Computed values

| Crystal | Symmetry | Method | Volume of the unit cell (Z = 2) [Å³] |
|---|---|---|---|
| T′-La2PdO4 | I4/mmm | vdW-DF-cx | 202.8 |